formula  space group  method  average volume per atom [Å^3/atom]
Ti<sub>2</sub>ZnIn  P4/mmm  PBEsol  16.6